* Ba4TiN4 (space group #2), interstitial H: r2SCAN with HSE06 band edges zero-phonon line for electron capture in charge state 0 0.87 eV, lattice relaxation energy for electron capture by the 0 charge state 1.19 eV
* SiSe2 (space group #122), substitutional N impurity at the Se site: r2SCAN+rVV10 with HSE06 band edges (remark: further charges may be stable) unpaired electron number in the q = 0 state 1, unpaired electron number in the q = -1 state 0.00